Simulation summary

Compound  Space group  Method  Remark  Total spin moment [μB/formula unit]
CsRa4B3N6  Im-3m  r2SCAN meta-GGA  -  0.00
trigonal AlCo$_{2}$Si$_{2}$  P$\bar{3}$m1  DFT-LDA  -  0.00
orthorhombic Ni$_{2}$Co$_{3}$Mo$_{3}$  Pmm2  AM05+SOC  another spin order may be lower  3.68
trigonal Zn$_{3}$CuO$_{4}$  P3m1  DFT (PBEsol)  -  0.32
monoclinic Ni$_{3}$Fe$_{2}$Mn  P2/m  AM05  another spin order may be lower  8.66
rhombohedral TiHgO$_{3}$  R$\bar{3}$  r2SCAN meta-GGA  -  0.00
orthorhombic BiMg$_{2}$BaSb  Cmcm  r2SCAN meta-GGA  -  0.00
trigonal W$_{2}$FeRbO$_{8}$  P$\bar{3}$m1  PBE+U  -  0.00
Sr2PtZnGe2  P-6m2  r²SCAN+rVV10  the magnetic order is undecided  0.00
trigonal V$_{3}$S$_{4}$Se$_{2}$  P3m1  DFT-LDA  other calculations of this phase find no net moment  2.35
tetragonal Sn$_{2}$GaV$_{4}$Nb  I4/mcm  DFT (PBE)  -  0.00
orthorhombic CuMnBa$_{4}$Si$_{6}$  Fmm2  HSE06 hybrid DFT  not the ground state  4.28
tetragonal HoAsS$_{4}$  I4$_{1}$/acd  r²SCAN+rVV10  4f moments left out  0.00
rhombohedral Ca$_{4}$N$_{2}$ClF  R$\bar{3}$m  r2SCAN meta-GGA  -  0.00
orthorhombic NiCoFe$_{2}$  Cmcm  r2SCAN meta-GGA  another spin order may be lower  8.35
monoclinic BAsO$_{3}$  Pc  r2SCAN meta-GGA  -  0.00
MgCoFe2Mo2O8  C2/m  r²SCAN+U  -  1.00
K2AuAlAs2  Ibam  r2SCAN meta-GGA  -  0.00
monoclinic RhSc$_{2}$O$_{5}$  C2/c  r2SCAN meta-GGA  the magnetic order is undecided  0.99
tetragonal CuSr$_{2}$SO$_{6}$  I4/m  DFT (PBEsol)  another spin order may be lower  1.00
tetragonal Mn$_{2}$ScSi$_{2}$  I4/mmm  r2SCAN meta-GGA  -  0.00
cubic La$_{3}$Br$_{7}$  Im$\bar{3}$m  r²SCAN+U  -  0.00
ZnSnF6  Fm-3m  r2SCAN meta-GGA  -  0.00
rhombohedral TaTi$_{9}$Sc$_{8}$B$_{36}$  R$\bar{3}$m  r2SCAN meta-GGA  -  0.00